First-principles data

When AgAuCu₄Sn₂ (Pmm2, no. 25) is calculated with PET-OMat-S (machine-learned potential), the unit cell volume is 129.4 Å³ and the number of formula units Z is 1.
We ran r2SCAN+rVV10 on Cs₂O₆PbTe (Fm3̄m, no. 225) and found that its unit cell volume (40 atoms) is 611.6 Å³.
When AgPdZr₄ (I422, no. 97) is calculated with EAM (force field), the unit cell volume is 255.9 Å³ and the number of atoms in the cell is 12.
When SrAl (Cmcm) is calculated with PET-MAD-S 1.6 (machine-learned potential), the unit cell volume is 267.8 Å³ and the number of atoms in the cell is 8.
We ran PBEsol on Al₃Mn₄Rh₈Si (Pm3̄m, no. 221) and found that its unit cell volume (Z = 1) is 210.6 Å³.
When Mg₆Sn₃Sr₂ (P6̄2m, no. 189) is calculated with PBEsol, the unit cell volume (11 atoms) is 302.6 Å³.
When Cd2TiO4 (C2/m) is calculated with AM05, the unit cell volume is 168.8 Å³, the number of atoms in the cell is 14 and the volume per atom is 12.06 Å³.
We ran r²SCAN on Ag₃Cl₆In (P2₁/c, no. 14) and found that its unit cell volume (20 atoms) is 461.8 Å³.
When AlCNS₂ (P1̄, no. 2) is calculated with r2SCAN+rVV10, the unit cell volume (Z = 2) is 174.9 Å³.
When Ga₄Ir₂RuSn (P4̄n2, no. 118) is calculated with r²SCAN, the unit cell volume is 513.3 Å³, the number of formula units Z is 4 and the volume per atom is 16.04 Å³.
When Ag (Fm-3m) is calculated with PET-MAD-S 1.6 (machine-learned potential), the unit cell volume (4 atoms) is 69.85 Å³ and the volume per atom is 17.46 Å³.
We ran LDA on SnTi₃ (Pm3̄m, no. 221) and found that its unit cell volume is 67.16 Å³, its number of formula units Z is 1 and its volume per atom is 16.79 Å³.
We ran LDA on AlGeMn₂ (I4mm, no. 107) and found that its unit cell volume is 101.9 Å³ and its number of atoms in the cell is 8.
When BrF₄Rb (I4/mcm, no. 140) is calculated with r2SCAN+rVV10, the unit cell volume (24 atoms) is 453.8 Å³.
When AgCa₈Pd₃ (P422, no. 89) is calculated with PBEsol, the unit cell volume (Z = 1) is 326.4 Å³.
When HfReSi (P-62m) is calculated with PBE, the unit cell volume is 143.1 Å³ and the number of atoms in the cell is 9.
We ran MACE-MPA-0 (machine-learned potential) on LiZnCdGaSe4 (I-4) and found that its unit cell volume is 406.9 Å³ and its number of atoms in the cell is 16.
When Bi₂MnO₄ (P2₁/c, no. 14) is calculated with r2SCAN+U, the unit cell volume (Z = 4) is 455.8 Å³.
We ran PET-MAD-S 1.6 (machine-learned potential) on Pd₂PtZr (Cmcm, no. 63) and found that its unit cell volume is 259.4 Å³ and its number of formula units Z is 4.
We ran r2SCAN+rVV10 on NbSe₆SnTa (P3m1, no. 156) and found that its unit cell volume (Z = 1) is 211.6 Å³ and its volume per atom is 23.51 Å³.
We ran r²SCAN on SrTm2S4 (Pnma) and found that its unit cell volume is 665.6 Å³ and its number of formula units Z is 4.
When wurtzite LaN (P63mc) is calculated with r2SCAN+SOC, the unit cell volume (Z = 2) is 87.64 Å³.
We ran HSE06 on BaCaN₄ (C2, no. 5) and found that its unit cell volume is 187.5 Å³ and its number of formula units Z is 2.
When MnNb₂S₆Ta (P6₃22, no. 182) is calculated with r2SCAN+rVV10, the unit cell volume (Z = 2) is 361.2 Å³ and the volume per atom is 18.06 Å³.
When AgCrSnO4 (Imma) is calculated with PBE+U, the unit cell volume is 369.0 Å³ and the number of formula units Z is 4.
We ran rVV10 on Mo₃S₁₀Ti₂ (Cm, no. 8) and found that its unit cell volume (Z = 2) is 561.0 Å³.
We ran r2SCAN+rVV10 on Cs2AgBiI6 (P-3m1) and found that its unit cell volume (10 atoms) is 425.7 Å³ and its volume per atom is 42.57 Å³.
When CSe₂ (Pa3̄, no. 205) is calculated with r2SCAN+rVV10, the unit cell volume is 206.5 Å³ and the number of formula units Z is 4.
We ran PBE+D3(BJ) on AlGa₂N₃ (P6̄m2, no. 187) and found that its unit cell volume (12 atoms) is 182.8 Å³.
We ran r²SCAN on Mg₃Zr (P4/mmm, no. 123) and found that its unit cell volume (Z = 1) is 88.92 Å³ and its volume per atom is 22.23 Å³.
When Cl₆Cs₂CuGa (Fm3̄m, no. 225) is calculated with HSEsol, the unit cell volume (40 atoms) is 971.6 Å³.
When AlTc₃ (P6₃/mmc, no. 194) is calculated with r²SCAN, the unit cell volume (8 atoms) is 114.2 Å³ and the volume per atom is 14.28 Å³.